Sr2PbO4 in Pbam
functional: DFT-r2SCAN
band center of the strongest IR absorption: 254 cm-1
I_IR of the strongest band: 1464 km/mol
total infrared intensity: 4218 km/mol
highest polar LO phonon frequency: 557 cm-1